Compound, Symmetry, Method, Remark, Result
GeSe3Sr2, P-3m1, DFT-r2SCAN, -, cell volume V 169.1 Å³; number of formula units Z 1; volume per atom 28.18 Å³
GeSn5, P3m1, PET-OMat-S (machine-learned potential), -, unit cell volume (6 atoms) 207.6 Å³
Al4Mo, I4/m, SevenNet-0 (machine-learned potential), doubtful: it relaxed to a cell whose proportions differ from the given one's by over 8%, unit cell volume 153.5 Å³; number of formula units Z 2
AuCNbTa, R-3m, DFT-r2SCAN, -, "volume of the unit cell (hexagonal axes, 24 atoms) 359.3 Å³; volume per atom 14.97 Å³"
HoN, Fm-3m, LAK, -, cell volume 117.3 Å³; number of formula units Z 4
Ba2MnO3, Immm, DFT-HSE06, -, unit cell volume (12 atoms) 206.3 Å³
vaterite CCaO3 (Ama2 model), -, PBE0, -, cell volume (20 atoms) 250.0 Å³
CoCrF6Na, R3, r2SCAN+U, -, "cell volume (hexagonal axes, Z = 3) 339.1 Å³"